Q: What does PW91 give for Mg$_2$SnZn$_2$O$_5$ [R3m]?
A: The cell volume V (hexagonal axes, 30 atoms) is 408.0 Å³.

Task: estimate the DFT (r2SCAN) result for NbN [Fm-3m].
Answer: cell volume V 88.11 Å³, number of atoms in the cell 8 and volume per atom 11.01 Å³

Task: estimate the DFT (r2SCAN) result for Ge$_2$C [I-4m2].
Answer: cell volume V (12 atoms) 180.7 Å³

Q: What does DFT (r2SCAN) give for SiO$_2$ [R-3]?
A: The cell volume V (hexagonal axes) is 1845 Å³ and the number of atoms in the cell is 108.